GeO4Pb (I41md)
functional: DFT-PBE
unit-cell volume (24 atoms): 292.7 Å³

La2Ni3 (Cmce)
functional: MACE-MPA-0 (machine-learned potential)
volume of the unit cell (20 atoms): 387.7 Å³